Calculated properties

## hexagonal CsY2TlS4 (No. 187)
rVV10+SOC results
unit cell volume: 221.7 Å³
number of atoms in the cell: 8

## monoclinic LaZnSi2 (No. 11)
SevenNet-0 (machine-learned potential) results
unit cell volume: 159.5 Å³
number of atoms in the cell: 8

## InGa3AlPAs4 (Cm)
PBEsol results
unit cell volume: 463.8 Å³
number of formula units Z: 2

## cubic La7Tl (No. 225)
r2SCAN results
unit cell volume (32 atoms): 1092 Å³

## cubic Ta3Pd (No. 223)
LAK results
unit cell volume: 144.0 Å³
number of atoms in the cell: 8

## half-Heusler GdPdBi
optB88-vdW results
unit cell volume (Z = 4): 309.8 Å³
volume per atom: 25.82 Å³

## Rb2LiYBr6 elpasolite (Fm-3m)
r2SCAN+rVV10 results
unit cell volume (Z = 4): 1280 Å³

## cubic IrGe (No. 198)
LDA results
unit cell volume: 112.8 Å³
number of formula units Z: 4

## monoclinic W5Mo (No. 12)
r2SCAN results
unit cell volume: 191.2 Å³
number of formula units Z: 2
volume per atom: 15.93 Å³

## orthorhombic CuAl7 (No. 47)
MACE-MPA-0 (machine-learned potential) results
unit cell volume: 126.3 Å³
number of atoms in the cell: 8

## zinc-blende SiGe
WC results
unit cell volume: 174.1 Å³
number of formula units Z: 4

## monoclinic SnGe5 (No. 12)
GFN1-xTB (tight binding) results
unit cell volume: 611.3 Å³
number of formula units Z: 4
volume per atom: 25.47 Å³

## monoclinic HfTiPd4O12 (No. 12)
PBEsol results
unit cell volume: 382.9 Å³
number of atoms in the cell: 36

## tetragonal Ba5Sc2NbO9Br2 (No. 99)
r2SCAN+rVV10 results
unit cell volume: 341.6 Å³
number of atoms in the cell: 19

## Sc2Zr4Pb2C5 (P-3m1)
r2SCAN results
unit cell volume: 209.9 Å³
number of formula units Z: 1

## orthorhombic Rh3Zn5 (No. 65)
r2SCAN results
unit cell volume: 214.8 Å³
number of formula units Z: 2

## tetragonal Co5Pt (No. 123)
r2SCAN results
unit cell volume (Z = 1): 70.32 Å³

## TiFeTe (F-43m)
N12 results
unit cell volume (12 atoms): 191.9 Å³
volume per atom: 15.99 Å³

## Ba2Ir2Al7Sn (P2/m)
r2SCAN results
unit cell volume (12 atoms): 265.9 Å³
volume per atom: 22.16 Å³

## cubic Nd3ThN4 (No. 221)
r2SCAN+rVV10 results
unit cell volume: 135.8 Å³
number of atoms in the cell: 8
volume per atom: 16.98 Å³

## hexagonal BaAs (No. 187)
r2SCAN results
unit cell volume: 146.1 Å³
number of atoms in the cell: 4

## 3R-NbSe2 (R3m)
GFN1-xTB (tight binding) results
remark: doubtful: it relaxed to a cell whose proportions differ from the given one's by over 8%
unit cell volume (hexagonal axes): 158.9 Å³
number of formula units Z: 3
volume per atom: 17.66 Å³

## orthorhombic In3O2 (No. 67)
r2SCAN results
unit cell volume: 449.0 Å³
number of atoms in the cell: 20

## orthorhombic ordered Zr0.5Ti0.5Si (No. 47)
PBEsol results
unit cell volume (4 atoms): 63.26 Å³